DFT results

## Ga5Al3N8 (Amm2)
PBEsol results
unit cell volume: 352.9 Å³
number of formula units Z: 2

## Mg3ZnS4 (Cmmm)
PBEsol results
unit cell volume (16 atoms): 271.8 Å³

## Ba6Er2Ga4O15 (P2/c)
r²SCAN results
unit cell volume (Z = 2): 868.9 Å³
volume per atom: 16.09 Å³

## Ir2Rh4Al3Ga3 (Pmmm)
PET-OMat-S (machine-learned potential) results
unit cell volume: 166.0 Å³
number of formula units Z: 1
volume per atom: 13.83 Å³